With r2SCAN+rVV10, we obtain for C₄H₅BrN₂S (No. 29) an average Bader charge of C of 0.43 e, an average Bader charge of H of 0.30 e, an average Bader charge of N of -1.34 e, an average Bader charge of S of 0.12 e and an average Bader charge of Br of -0.71 e. With r2SCAN, we obtain for AcNa₂O₆Pu (No. 14) an energy above the hull (EAH) of 28 meV atom⁻¹, a cohesive energy E_c of 5.22 eV/atom, a ρ_calc of 6.83 g/cm^3 and a formation energy E_f calculated with spin–orbit coupling (SOC) of -2.688 eV/atom. With r2SCAN, we obtain for Cu7Zn5 (P-1) a V/N of 12.3 Å^3/atom. With r2SCAN+rVV10, we obtain for the (20-1) surface of Bi3Se2S2 (C2/m) (ending in BiSe over S) an outward relaxation of surface Bi atoms relative to the slab center of -0.02 Å and an outward relaxation of surface Se atoms relative to the slab center of 0.17 Å. With r2SCAN, we obtain for NaPTeO5 (P-1) a frequency of the most intense IR-active phonon of 891 cm⁻¹, a highest infrared intensity among the vibrational modes of 2090 km/mol, a total infrared intensity of 7109 km/mol and a largest ω_LO among the polar modes of 1207 cm⁻¹. With r2SCAN, we obtain for RbAlBP2O8(OH) (P21/c) a 2p orbital population per B atom (occupied states) of 1.1, a B 2p-band center vs. VBM (occupied states) of -6.67 eV, a 3p orbital population per P atom (occupied states) of 1.1, a P 3p-band center vs. VBM (occupied states) of -5.40 eV, a 2p orbital population per O atom (occupied states) of 5.0 and an O 2p-band center vs. VBM (occupied states) of -3.10 eV. Calculations on CdO₅Sn₄ (No. 119) (on the lattice of CdZn4O5) with MACE-MPA-0 (machine-learned potential) yield a lowest Γ-point phonon frequency excluding acoustic modes (imaginary reported as negative) of -191.3 cm⁻¹. Calculations on Ba₂In₂MgP₄ (No. 12) with r2SCAN+rVV10 yield a shear modulus of 27.7 GPa, a Young modulus of 70.4 GPa, a Poisson's coefficient ν of 0.27, a ρ_calc of 4.71 g/cm^3, an incompressibility K of 50.3 GPa and an elastic anisotropy (universal index) of 0.68. With HSE06, we obtain for HfV3P2 (I4mm) (+1.5% biaxial strain in the (110) plane) (remark: without LO-TO splitting) a maximum zone-center phonon frequency (no LO-TO splitting) of 425 cm⁻¹. Calculations on C₂GeSi₄Sn₅ (No. 8) (-1% biaxial strain in the (001) plane) with PET-MAD-S 1.6 (machine-learned potential) yield a lowest Γ-point phonon frequency excluding acoustic modes (imaginary reported as negative) of 62.90 cm⁻¹. Calculations on CSTe₂Y₄ (No. 10) with r2SCAN yield an elastic constant C44 of 64.1 GPa, an elastic constant C55 of 57.5 GPa, an elastic constant C66 of 58.2 GPa, an elastic constant C15 of -12.4 GPa, an elastic constant C25 of 16.9 GPa and an elastic constant C35 of -1.1 GPa. Calculations on Ir₂Ni₃ (No. 166) with r2SCAN yield an elastic constant C11 of 506 GPa, an elastic constant C12 of 186 GPa, an elastic constant C13 of 132 GPa, an elastic constant C33 of 455 GPa, an elastic constant C44 of 110 GPa and an elastic constant C14 of -30.0 GPa.